First-principles data

Sn$_6$Mg$_7$La$_4$ [C2/m] was studied in r²SCAN, where its volume magnetization μ$_{0M}$ equals 0.016 T and its spin polarization at the Fermi level equals 14 %.
Within r2SCAN+U, Cs2Np3O8(SeO3)2 [P-1] is found to have a volume magnetization μ$_{0M}$ of 0.029 T.
Within r²SCAN, Am$_2$Ca$_3$Sb$_3$O$_{14}$ [C2/m] is found to have a volume magnetization μ$_{0M}$ of 0.44 T and a spin polarization at the Fermi level of 100 %.
CeCs$_3$F$_6$ [Fm-3m] was studied in r2SCAN+U, where its volume magnetization μ$_{0M}$ equals 0.044 T.
Within r2SCAN+rVV10, Ti$_2$PaNa$_3$Te$_6$ [C2/m] is found to have a volume magnetization μ$_{0M}$ of 0.14 T and a spin polarization at the Fermi level of 100 %.
Within r²SCAN, CoMn$_3$Si$_4$ [R3] is found to have a volume magnetization μ$_{0M}$ of 0.79 T and a spin polarization at the Fermi level of -58 %.
Within r²SCAN, AlNiTa [Imma] is found to have a volume magnetization μ$_{0M}$ of 0.092 T and a spin polarization at the Fermi level of -11 %.
Na2Cr2US6 [C2/m] was studied in r²SCAN, where its volume magnetization μ$_{0M}$ equals 0.40 T.
Fe$_5$B$_3$ [I4/mcm] was studied in r²SCAN, where its volume magnetization μ$_{0M}$ equals 1.88 T and its spin polarization at the Fermi level equals -21 %.
PuUNa$_2$Te$_4$ [P2/m] was studied in r2SCAN+rVV10, where its volume magnetization μ$_{0M}$ equals 0.36 T and its spin polarization at the Fermi level equals 100 %.
Within r²SCAN, InMnNa$_2$S$_4$ [P2/m] is found to have a volume magnetization μ$_{0M}$ of 0.29 T and a spin polarization at the Fermi level of 100 %.
W$_2$Y$_5$O$_{12}$ [C2/m] was studied in r2SCAN+U, where its volume magnetization μ$_{0M}$ equals 0.046 T.